With HSE06+BSE, we obtain for LuNbO6Sr2 (C2/m, No. 12) (remark: doubtful) an electron–hole binding energy of the lowest direct excitonic state of 0.742 eV, an E_opt (first bright exciton) of 4.125 eV and an index of refraction n at a wavelength of 589 nm accounting for electron-hole attraction of 2.138.